r²SCAN predicts that K2Pt2Ge (space group Immm, orthorhombic) has a K_0 of 55 GPa. strained cells' stresses (r2SCAN) gives Mg2HgZnSb4 (space group Pc, monoclinic) (temperature: 600, bands: hse06, carriers: electrons, doping: 19) a longitudinal modulus used as AMSET input of 72 GPa. r²SCAN gives TaReSi (space group Ima2) a C11 of 325 GPa, a C12 of 231 GPa, a C13 of 212 GPa, a C22 of 446 GPa, a C23 of 175 GPa and a C33 of 475 GPa. r²SCAN gives Ba2Pd3InSn4 (space group P-4m2, tetragonal) an ε_1 at 633 nm of -5.1 and an imaginary permittivity ε″ at 633 nm of 16. r²SCAN gives RuRhPdPt (space group P4mm) a principal EFG component V_zz at the Pd site of 1.62 ×10²¹ V/m², a η_Q(Pd) of 0.00, a size of the Pd NMR quadrupolar coupling C_Q of 25.8 MHz and a max. NQR freq. (Pd) of 7.75 MHz. r²SCAN gives Rb2KCdF5 (space group Immm, orthorhombic) a m_h* (∥ a) of 0.66 m_e and a hole effective mass along the b axis of 17 m_e. r2SCAN with HSE06 band edges gives Pm on the Sr site in Sr4Hf3SnO12 (space group P-1, triclinic) (2i, frac. coords. 0.01 0.52 0.25, growth conditions minimizing the defect's E_form) a charge-state +1 formation energy (E_F at the VB maximum) of -2.92 eV and a charge-state -1 formation energy (E_F at the VB maximum) of 7.18 eV. HSE gives Mg on Ga's site in In3GaP4 (space group P-43m) a (0/-) CTL above the VBM of 0.05 eV and a (0/-) CTL below the CBM of 1.52 eV. GGA-PBEsol predicts that RhAl3 (space group Cmcm, orthorhombic) has a volume of 14.8 Å3/atom. r²SCAN predicts that Ni2TaAl (space group P63/mmc, hexagonal) has a formation energy of -0.49 eV atom⁻¹. r2SCAN+U gives beta-FeSO4(100) surface (terminated by a half-occupied layer of Fe, with 3 O beneath) a surface energy per unit area of 0.81 J/m^2. r²SCAN gives Tb2GeTaN5 (space group Cmc21, orthorhombic) a formation energy of -1.32 eV atom⁻¹. r2SCAN+rVV10 predicts that La2FeTe4 (space group P21/m, monoclinic) has a calculated band-gap energy of 0.00 eV. HSE predicts that YBrF2 (space group R-3m, rhombohedral) has a calculated minimum direct band gap of 6.19 eV, a calculated E_g^SOC of 6.00 eV and a calculated direct band gap with SOC of 6.00 eV. r²SCAN gives AgGaGeS4 (space group I-4, tetragonal) (at T = 300 K) a κ_L ∥ a (within one 100 nm grain) of 1.5 W/m-K, a b-axis lattice thermal conductivity of a single 100 nm grain of 1.5 W/m-K and a c-axis κ_ph within one 100 nm crystallite of 1.8 W/m-K. GGA-PBEsol gives CoAu3Sn4 (space group P-3m1, trigonal) a volume of 20.6 Å3/atom. r2SCAN+U shifted to the HSE06 gap predicts that FeSeO4·H2O (space group C2/c, monoclinic) has a n(0) of 1.76, an optical dielectric constant of 3.09, an index of refraction at 589 nm of 1.79, a birefringence Δn at long wavelengths of 0.101, a refractive-index anisotropy at 589 nm of 0.113 and an Abbe number of 33. r²SCAN predicts that Na3Al(PO4)2 (space group C2/m, monoclinic) has an average Bader volume per Na atom of 8.1 Å^3, an average Bader volume per Al atom of 3.2 Å^3, an average Bader volume per P atom of 2.7 Å^3 and an average Bader volume per O atom of 14.7 Å^3. r2SCAN+rVV10 gives amorphous SnO2-ZnO-GeO2 (molar ratio 76:13:11) (remark: a learned potential made the glass) a c_v (harmonic, 500 K) of 0.466 kJ/(kg K) and a c_v (harmonic, 600 K) of 0.482 kJ/(kg K). DFT-LDA gives a two-dimensional crystal of GeSb2Se4 (bilayer, one layer rotated by 180°, Se directly above Ge) (remark: doubtful: the k-mesh, or the interpolation on it, may be too coarse) a vacuum work function of 5.75 eV. r2SCAN+rVV10 gives MgSbF5 (space group P21/c, monoclinic) a maximum zone-center phonon frequency without the nonanalytic correction of 596 cm-1, a dominant Raman peak position (120–400 cm⁻¹ window) of 239 cm-1, a scattering efficiency S of the strongest band at Raman shifts from 120 to 400 cm⁻¹ of 45.3 10⁻⁹ per cm and steradian, a peak area of the strongest Raman mode in the 120–400 cm⁻¹ region normalized to the area of the entire spectrum of 28 % and a differential Raman cross-section per unit volume summed over all non-LO lines between 120 and 400 cm⁻¹ of 91.8 10⁻⁹ per cm and steradian. r2SCAN+U gives gaspéite (NiCO3) (remark: without LO-TO splitting) a highest Γ-point phonon frequency of 1443 cm-1. PBE0 predicts that a pair made of Zn on the In site and an In vacancy defect in cubic In2O3 has a binding energy of the complex for Zn_{In} (q = -1) + Vac_{In} (q = 0) -> (Zn_{In}–Vac_{In}) (q = -1) (energy released on pairing) of 0.50 eV. r²SCAN predicts that MgIn3 (space group Pm-3m, cubic) has an occupation n_5s per In atom of 1.3, an In 5s-band center vs. E_F (occupied states) of -4.96 eV, an occupation n_5p per In atom of 2.1 and an In 5p-band center vs. E_F (occupied states) of -3.44 eV.